| compound | space group | case | functional | remark | result |
|---|---|---|---|---|---|
| antiperovskite Ti3AlN (111) deposited on trigonal HfSe2 (0001) | - | - | r2SCAN+rVV10 | this method failed a lab check: work of separation | work of separation 1.47 J/m² |
| Ba2GaPSn | P2_1/m | electrons in the conduction band | r2SCAN + spin-orbit coupling | The undoped crystal's own electrons and holes change the coefficient by 10 μV/K or more up to 10¹⁹ per cm³ at 300 K, up to 10²⁰ at 600 K and up to 10²⁰ at 900 K, and the second set's often at heavier doping and lower temperature too. Those values, of which some even have their sign reversed, hang on the gap, and on giving electrons and holes the same relaxation time. r2SCAN usually makes a gap too narrow. HSE06 gives these bands a gap of 0.25 eV | Seebeck coefficient at 300 K (doping 1e+18 per cm³) 25 μV/K; Seebeck coefficient at 300 K (doping 1e+19 per cm³) -81 μV/K; Seebeck coefficient at 300 K (doping 1e+20 per cm³) -154 μV/K; Seebeck coefficient at 300 K (doping 1e+21 per cm³) -35 μV/K |
| Au6BaSi2 | P4/mmm | - | r²SCAN | - | reflectance (450 nm) 62 %; reflectance (550 nm) 58 %; reflectance (633 nm) 57 %; reflectance (650 nm) 58 % |
| O7VY3(001) | C222_1 | top layer Y, then 3 O, from the bulk band edges | HSE06 | - | surface electron affinity 1.90 eV |
| BiFMgSr | P4/nmm | - | r2SCAN + spin-orbit coupling | The undoped crystal's own electrons and holes change the coefficient by 10 μV/K or more up to 10¹⁸ per cm³ at 900 K, and the second set's often at heavier doping and lower temperature too. Those values hang on the gap, and on giving electrons and holes the same relaxation time. r2SCAN usually makes a gap too narrow. HSE06 gives these bands a gap of 0.78 eV | undoped conductivity over relaxation time (600 K) 0.0033 ×10¹⁸ per Ω m s; undoped conductivity over relaxation time (900 K) 0.069 ×10¹⁸ per Ω m s |
| ordered In0.25Al0.75Sb | P-43m | under an applied pressure of 2 GPa | mBEEF | - | volume 29.6 Å³/atom |
| ClKORb2 | Cmcm | neutral Rb vacancy, 30 atoms per supercell | HSE06 | - | calculated widest gap near the Fermi level 1.898 eV; calculated gap between filled and empty levels 0.271 eV; net spin moment of the cell 1 μB; largest spin moment on one atom 0.509 μB |
| Al5As3Ga2P4 | R3m | - | r²SCAN | - | hole mass (harmonic mean over directions) 0.316 m_e |
| F7K3Te | Cm | - | r²SCAN | - | electrons per atom (filled shells, F 2p) 5.7; band centre from the valence band top (filled shells, F 2p) -3.11 eV |
| ordered ZnIn0.5Al1.5O4 | R-3m | - | PBEsol | - | lowest optical phonon at the zone centre (negative if imaginary) 134.3 cm⁻¹; mean electronic relative permittivity 3.814; mean lattice thermal conductivity at 300 K 18.07 W/(m K); lattice thermal conductivity across the c axis at 300 K 16.38 W/(m K); lattice thermal conductivity along the c axis at 300 K 21.44 W/(m K); mean lattice thermal conductivity at 300 K with a single isotope of each element 18.29 W/(m K) |
| GeHfSe | P4/nmm | - | HSE06 + spin-orbit coupling | - | undoped Seebeck coefficient (a, 300 K) 18 μV/K; undoped Seebeck coefficient (a, 600 K) 24 μV/K; undoped Seebeck coefficient (a, 900 K) 27 μV/K; undoped Seebeck coefficient (c, 900 K) -46 μV/K |
| AgAuRb2S2 | C2/m | - | PBEsol | - | bulk modulus 16 GPa |
| AsPSr3 | C2/c | - | r2SCAN+rVV10 shifted to the HSE06 gap | - | calculated onset above band gap 0.26 eV; onset of direct absorption at 10 per μm 2.35 eV; direct absorption at 589 nm 3.5 per μm; efficiency of an ideal solar cell 0.5 μm thick by direct absorption 24.8 % |
| Y2Au3Zn2 | Cmcm | - | r²SCAN | - | resistivity times mean free path along worst axis 31.0 ×10⁻¹⁶ Ω m² |
| olivine-type Ca2S4Si | - | electrons in the conduction band | HSE06 + spin-orbit coupling | - | Seebeck coefficient at 900 K (doping 1e+18 per cm³) -681 μV/K; Seebeck coefficient at 900 K (doping 1e+19 per cm³) -482 μV/K; Seebeck coefficient at 900 K (doping 1e+20 per cm³) -285 μV/K; Seebeck coefficient at 900 K (doping 1e+21 per cm³) -106 μV/K |
| Ir3Mn | Pm-3m | - | MACE-MPA-0 (machine-learned potential) | - | lowest optical phonon at the zone centre (negative if imaginary) 117.9 cm⁻¹ |
| CoGeMnZr | F-43m | - | RPA@r2SCAN | - | formation energy -0.28 eV/atom |
| CsNaTiF6 | Pbcm | - | r²SCAN | - | hole mass (along c) 4.7 m_e |
| defect chalcopyrite Ga2Te4Zn(100) | - | - | r2SCAN+rVV10 | - | surface energy 0.55 J/m2 |
| Al5BaInSr4 | P-6m2 | - | r²SCAN | - | net magnetic moment 0.03 μB/atom |
| AgRbSe3Zr | P2_1/m | - | HSE06 | - | calculated band gap 1.21 eV |
| single-layer PbI2 supported on TaC (100) | - | - | r2SCAN+rVV10 with HSE06 band edges | this method failed a lab check: a barrier's change between two contacts, against spectra | hole barrier 3.06 eV |
| Ni2Rh5 | I4/mmm | - | r²SCAN | - | log moment slope with log volume 2.52; hydrostatic bulk modulus 249 GPa |
| C10H8CdN2O2S2 | P2_1/c | - | r2SCAN+rVV10 | - | mean on site force constant (N) 746 N/m; mean on site force constant (H) 230 N/m; mean on site force constant (Cd) 104 N/m; mean on site force constant (C) 774 N/m; mean on site force constant (O) 284 N/m; mean on site force constant (S) 214 N/m |